First-principles data

PBEsol+DMFT at 600 K with a fixed double counting predicts that Cr6Ga2GeCN2 (Cmcm) (double counting: fixed, bands: pbesol, kelvin: 600) has a magnetic-ion contribution to the states at the poorer edge of the DMFT gap (0 if there is no gap or a wide band sets it) of 0.00 %. DFT-HSE06 gives Ce2NBr3 (I41/a) a magnitude of the largest Ce magnetic moment within atomic spheres of 0.94 Bohr magnetons. DFT-r2SCAN predicts that Sr2CeZrO6 (P21/c) has a zz component of the Sr electric-field-gradient tensor in its principal axis system of -5.18 ×10²¹ V/m², an asymmetry parameter η of the Sr EFG tensor of 0.11, a magnitude of the Sr quadrupole coupling constant of 38.2 MHz, a highest pure quadrupole resonance frequency of strontium of 6.37 MHz, a zz component of the Ce electric-field-gradient tensor in its principal axis system of 4.29 ×10²¹ V/m² and an asymmetry parameter η of the Ce EFG tensor of 0.08. r²SCAN+rVV10 gives SrBiSb2 (P4/mmm) a calculated Eg (with SOC) of 0.00 eV. HSE06+D3 gives (NH3OH)N5·2H2O (P21/c) a calculated smallest direct band-gap energy Eg,dir of 7.46 eV, a density of 1.50 g/cc and a decomposition energy (negative if stable) of 264 meV/atom. DFT-r2SCAN gives a KScGe2O6(11-1) slab (C2/c) a surface ionisation energy of 5.79 eV. DFT-r2SCAN gives AuSn5 (Cmmm) a density of states at the Fermi level of 0.46 per eV per atom. r²SCAN, from the optical spectrum predicts that Sr3FeVReO9 (P3m1) has a free-carrier plasma frequency ωp of 1.53 eV. DFT-r2SCAN gives LaY7O12 (C2/c) a Pugh's ratio B/G of 2.34, a vl of 6.65 km/s, a sound velocity vT (shear mode) of 3.47 km/s, a vm of 3.89 km/s, a Debye temperature of 466 K and a glass limit of κ_lat of 1.2 W m-1 K-1. r²SCAN+rVV10 with HSE06 band edges gives the P63/mmc BN (0001)/R-3m NaLuS2 (0001) interface an Ev(film) - Ev(substrate) of -3.20 eV and an Ec(film) - Ec(substrate) of -0.926 eV. r²SCAN+rVV10 predicts that Fm-3m TiN (100)/Pnma SrSnO3 (101), coincidence cell 2 (remark: this method failed a lab check: work of separation) has a W_sep of 2.44 J m-2. DFT-HSE06 predicts that TlCoInF6 (C2/m) has a magnitude of the largest Co magnetic moment within atomic spheres of 2.62 Bohr magnetons. DFT-PBEsol gives Ba3RuFe2S9 (P-3m1) a DOS near EF (about ±0.4 eV) of 0.829 states/eV per atom, a spin polarization ratio near the Fermi energy of -23.67 % and a largest on-site spin moment of 2.726 Bohr magnetons. DFT-r2SCAN predicts that Ba2Sr3Pd2 (C2/m) has a mean atomic volume of 40.5 Å³ per atom. DFT-r2SCAN predicts that Pd2SnGe (P21/m) has a mean Bader effective charge QB of Pd of -0.48 e, a mean Bader effective charge QB of Sn of 0.59 e and a mean Bader effective charge QB of Ge of 0.37 e. DFT-r2SCAN predicts that Ru2TiAl (P4/mmm) has a ρ × λ (worst axis) of 11.6 ×10⁻¹⁶ Ω m².